When Na2BaSi2O6 [No. 4] is calculated with DFT (r2SCAN), the elastic constant (C11) is 90.9 GPa, the elastic constant (C12) is 28.8 GPa, the elastic constant (C13) is 46.3 GPa, the elastic constant (C22) is 118 GPa, the elastic constant (C23) is 50.7 GPa and the elastic constant (C33) is 114 GPa. When Sr4Pt [No. 64] is calculated with r²SCAN+rVV10, the formation energy is -0.43 eV/atom. When CaSc2Ga4 [No. 71] is calculated with DFT (r2SCAN), the wavelength (dip in reflectance) is 410 nm and the reflectance (dip in reflectance) is 39 %. When LiZrSe2 [No. 164] is calculated with DFT (PBEsol), the theoretical band gap is 0.00 eV. When CeAuZn [Pnma] is calculated with DFT (r2SCAN), the magnetic moment is 0.00 μB/atom. We ran r²SCAN+rVV10 on Al(100) (Fm-3m) grown on Y3GaO6(110) (Cmc21) and found that its shortest distance across is 1.86 Å and its interface dipole is 2.12 eV. When V4W [No. 166] is calculated with DFT (r2SCAN), the mean Bader basin volume (V) is 11.9 Å³ and the mean Bader basin volume (W) is 21.3 Å³. We ran r²SCAN+U on Zn2V3O8 [No. 12] and found that its vibrational free energy (50 K) is 69 meV/atom, its vibrational free energy (100 K) is 68 meV/atom, its vibrational free energy (200 K) is 60 meV/atom, its vibrational free energy (298 K) is 44 meV/atom, its vibrational free energy (600 K) is -38 meV/atom and its vibrational free energy (1000 K) is -201 meV/atom. When Co2Pd2Ni5 [No. 12] is calculated with PBEsol+DMFT, the largest lasting moment of a d shell in the paramagnet is 1.493 μB, the largest instantaneous moment of a d shell is 1.837 μB and the mass enhancement of the quasiparticles is 3.223. When Cs2HgSnTe4 [No. 121] is calculated with DFT (PBEsol), the formation energy is -0.57 eV/atom. We ran r²SCAN+rVV10 on a-Zr0.61Ti0.39Ox (remark: a learned potential made the glass) and found that its electronic dielectric constant is 5.16 and its static dielectric constant is 26.6. When N on O's site in Sr2In2O5 [C2/m] (site 4i at 0.35 0 0.08) is calculated with hybrid DFT (HSE06), the transition level above valence band (+1/0) is 0.42 eV, the transition level below conduction band (+1/0) is 2.61 eV, the transition level above valence band (0/-1) is 1.61 eV and the transition level below conduction band (0/-1) is 1.42 eV. When TaNbAu8Ag2 [P4/mmm] (-1.5% uniaxial strain along [001]) is calculated with PET-OMat-S (machine-learned potential), the volume is 17.8 Å³/atom. We ran DFT (r2SCAN) on Cu5Zn4Al [No. 123] and found that its absorption of a small sphere in water (400 to 700 nm) is 20 μm²/μm³ and its absorption of a small sphere in water (700 to 1350 nm) is 1.3 μm²/μm³. We ran DFT (r2SCAN) on Ba3Ta2O8 [No. 166] and found that its electron density of states mass is 0.45 m_e, its effective density of conduction states at 300 K is 7.7e+18 per cm³, its distance to the next conduction band is 0.51 eV, its hole mass is 4.4 m_e, its hole density of states mass is 14 m_e and its effective density of valence states at 300 K is 1.4e+21 per cm³. When La2Ir2Zn3 [C2/m] is calculated with DFT (r2SCAN), the formation energy is -0.60 eV/atom. We ran hybrid DFT (HSE06) on the La_Hf–Ca_Hf center in monoclinic HfO2 [No. 14] and found that its net spin moment (charge -3) is 0 μB. We ran DFT (r2SCAN) on YRhZn11 [No. 12] and found that its plasma frequency is 4.38 eV, its rms Fermi velocity is 5.81 ×10⁵ m/s, its resistivity times mean free path is 16.3 ×10⁻¹⁶ Ω m², its lowest plasma frequency is 4.02 eV, its highest plasma frequency is 4.82 eV and its resistivity times mean free path along best axis is 14.4 ×10⁻¹⁶ Ω m². We ran r²SCAN+U and HSE06 on farringtonite-type MgCo2(PO4)2 and found that its strongest infrared line is 1064 cm-1, its strongest infrared line's intensity is 1787 km/mol, its total infrared intensity is 8372 km/mol and its highest polar longitudinal frequency is 1179 cm-1. We ran r²SCAN+rVV10 with HSE06 band edges on the Ag_In defect in Ag2InGaTe4 [No. 82] (remark: further charges may be stable) and found that its unpaired electrons (charge -1) is 1 and its unpaired electrons (charge -2) is 0.00. We ran DFT (PBEsol) on Ti3Si4C7 [R3m] (+2% biaxial strain in the (10-10) plane, other dimensions held) (remark: without LO-TO splitting) and found that its highest zone-center phonon is 806 cm-1. When DyRh2Ge2 [No. 139] is calculated with DFT (r2SCAN), the mean Bader charge (Dy) is 1.68 e, the mean Bader charge (Rh) is -0.68 e and the mean Bader charge (Ge) is -0.16 e. We ran r²SCAN+rVV10 shifted to the HSE06 gap on Na3Sc3USe8 [No. 166] and found that its refractive index at long wavelengths is 2.44, its electronic permittivity is 5.94, its refractive index at 589 nm is 2.71, its birefringence at long wavelengths is 0.256, its birefringence at 589 nm is 0.563 and its onset of direct absorption at 1 per μm is 2.15 eV. We ran r²SCAN+rVV10 on C14H8Cl2CuO4 [No. 14] and found that its mean Bader charge (Cu) is 1.23 e, its mean Bader charge (H) is 0.09 e, its mean Bader charge (C) is 0.23 e, its mean Bader charge (O) is -1.19 e and its mean Bader charge (Cl) is -0.25 e. Experiment gives AgGaTe2 (chalcopyrite, I-42d) a density of 6.05 g/cm³ (X-ray). We ran DFT (r2SCAN) on AgGaTe2 [No. 140] and found that its density is 6.721 g/cm³, its mean distance to the nearest neighbour is 2.811 Å, its lattice constant a is 8.029 Å, its lattice constant c is 6.636 Å and its mean distance from the Ag site to its 10 nearest neighbours is 3.367 Å. When Ba2Au4InBi3 [No. 115] is calculated with r²SCAN+rVV10, the theoretical band gap is 0.00 eV. When the (0001) surface of Ba3CaBi2O9 [No. 164] (top layer half a layer of Ca, then Ba) is calculated with DFT (r2SCAN), the outer atoms move out from slab middle (Ca) is -0.24 Å. We ran DFT (r2SCAN) on BaSn3O4 [No. 190] (remark: signs depend on the cell's orientation) and found that its Pockels coefficient (r11) is -2.25 pm/V. We ran PBEsol+DMFT on Au2CrO2 [No. 164] (in the Ag2CrO2 lattice) and found that its largest lasting moment of a d shell in the paramagnet is 2.865 μB and its largest instantaneous moment of a d shell is 3.032 μB. We ran DFT (r2SCAN) on NbP [No. 109] and found that its work of adhesion to Cu(111) by r2SCAN is 2.73 J/m² and its wetting ratio with Cu(111) by r2SCAN is 0.87. We ran DFT (PBEsol) on Pt2Si [No. 225] and found that its lowest optical phonon at the zone centre (negative if imaginary) is 164.0 cm⁻¹. When orthorhombic GdMn2O5 is calculated with r²SCAN+U, the gap slope with pressure is 5.3 meV/GPa, the theoretical gap slope with log volume is -0.88 eV, the theoretical least direct gap slope with log volume is -0.83 eV, the log moment slope with log volume is 0.16 and the hydrostatic bulk modulus is 167 GPa.